LiPbPuBr₆ (P3̄1c)
functional: r²SCAN+rVV10
magnetic moment per atom: 0.56 Bohr magnetons per atom

GaCrSnO6 (P42nm)
functional: r2SCAN
magnetic moment per atom: 0.00 Bohr magnetons per atom

MnCo₂Al (P4/mmm)
functional: PBEsol
magnetic moment per atom: 1.01 Bohr magnetons per atom
expt.: MnCo2Al (B2/L21): saturation moment per atom = 1 μB (spontaneous magnetisation at 4.2 or 5 K)

Hf₃MnPd₁₂ (P4/mmm), +4.5% shear, axes [001] and [110]
functional: PBEsol
magnetic moment per atom: 0.27 Bohr magnetons per atom

Pd₅AgTe (P4/mmm)
functional: r2SCAN
magnetic moment per atom: 0.00 Bohr magnetons per atom

CaInN (P6₃mc)
functional: r2SCAN
magnetic moment per atom: 0.00 Bohr magnetons per atom

SrPtIn (Pnma)
functional: r²SCAN+rVV10
magnetic moment per atom: 0.00 Bohr magnetons per atom

C15 TmPt₂
functional: SCAN
remark: 4f moments left out
magnetic moment per atom: 0.00 Bohr magnetons per atom

IGZO (ZnInGaO₄) (Imma)
functional: r2SCAN
magnetic moment per atom: 0.00 Bohr magnetons per atom

MnS₆F₂ (C2/m), biaxial ε_∥ = -3.6%, (010) plane
functional: OFR2
magnetic moment per atom: 0.56 Bohr magnetons per atom

Ba₃Ge₂ (R3̄)
functional: r2SCAN
remark: the magnetic order is undecided
magnetic moment per atom: 0.05 Bohr magnetons per atom

C₈H₁₀N₄NiO₆ (P2₁/c)
functional: r²SCAN+rVV10
magnetic moment per atom: 0.07 Bohr magnetons per atom

WCoNi₂Ge₂ (P4mm)
functional: HISS
magnetic moment per atom: 0.49 Bohr magnetons per atom

Sc₃SbP (Pmmn)
functional: r2SCAN
magnetic moment per atom: 0.00 Bohr magnetons per atom

scheelite lithium gadolinium tetrafluoride
functional: RPBE
remark: in its own antiferromagnetic order
magnetic moment per atom: 0.00 Bohr magnetons per atom

KFePdF₆ (P312)
functional: r²SCAN+U
magnetic moment per atom: 0.33 Bohr magnetons per atom